Computed values

trigonal BaIrPtO6 (P312, #149) was studied in DFT (LDA) (remark: other calculations of this phase find no net moment), where its total magnetic moment per formula unit equals 2.35 μB.

triclinic Rb4Na2Li2SrCa7I24 (P1, #1) was studied in r2SCAN+rVV10, where its total spin moment per formula unit equals 0.00 μB.

tetragonal Ir3O7 (P42/mnm, #136) was studied in DFT-r2SCAN, where its total magnetic moment equals 0.00 μB per formula unit.

orthorhombic Mg2Ga2O5 (Pmma, #51) was studied in DFT-r2SCAN, where its total magnetic moment equals 0.00 μB/formula unit.

ZrVN2 (P4/mmm) was studied in DFT-PBE (remark: another spin order may be lower), where its net moment equals 1.11 μB/formula unit.

Within DFT-r2SCAN, Tl2Mg4Cd2Te7 (I-4m2) is found to have a total spin moment of 0.00 μB per formula unit.

Within DFT-r2SCAN, trigonal RaAcPtAu3 (P3m1, #156) is found to have a net magnetic moment of 0.00 μB/formula unit.

Sc2Cu5Ga3 (R-3m) was studied in DFT-r2SCAN, where its magnetic moment equals 0.00 μB per formula unit.

trigonal Lu3Pu2B4 (P-3m1, #164) was studied in DFT-PBE, where its net magnetic moment equals 0.00 μB per formula unit.

Within DFT-r2SCAN, tetragonal AcNi2 (I41/amd, #141) (remark: the magnetic order is undecided) is found to have a total magnetic moment per formula unit of 0.20 μB.

Within r2SCAN+rVV10, rhombohedral Ba2Zr7O16 (R-3, #148) is found to have a net moment of 0.00 μB/formula unit.

trigonal Ir2CoPdSi2 (P3m1, #156) was studied in optB88-vdW (remark: another spin order may be lower), where its total magnetic moment per formula unit equals 0.77 μB.

tetragonal Fe2RhNi (P4/mmm, #123) was studied in WC, where its total spin moment per formula unit equals 7.5 μB.

monoclinic YCoB2O6 (C2/c, #15) was studied in r2SCAN+U, where its total spin moment per formula unit equals 0.00 μB.

orthorhombic VNi4Ir (Cmcm, #63) was studied in DFT-r2SCAN, where its total magnetic moment per formula unit equals 0.84 μB.

Within r2SCAN+rVV10, trigonal SrMn2F6 (P-31m, #162) is found to have a total spin moment per formula unit of 10.00 μB.

Within DFT-r2SCAN, orthorhombic ScTi2N (Cmmm, #65) is found to have a magnetic moment of 0.00 μB/formula unit.

Y2MoO6 (C2/c) was studied in DFT-r2SCAN, where its magnetic moment equals 0.00 μB per formula unit.

Within DFT-r2SCAN, ErCoC (P42/mmc) (remark: other calculations of this phase find no net moment) is found to have a total magnetic moment per formula unit of 4.00 μB.

Within DFT-r2SCAN, orthorhombic KSr2NpO5 (Immm, #71) is found to have a total magnetic moment per formula unit of 0.00 μB.

tetragonal NaCu2Si2 (I4/mmm, #139) was studied in DFT-r2SCAN, where its total magnetic moment per formula unit equals 0.00 μB.

cubic Ni4Ga3Al (Im-3m, #229) was studied in DFT-r2SCAN, where its net moment per formula unit equals 0.00 μB.

Within r2SCAN+U, monoclinic CuHg(SeO3)2 (P21/c, #14) (remark: in its own antiferromagnetic order) is found to have a magnetic moment of 0.00 μB/formula unit.

cubic ZrGe (Fm-3m, #225) was studied in DFT-r2SCAN, where its total magnetic moment equals 0.00 μB per formula unit.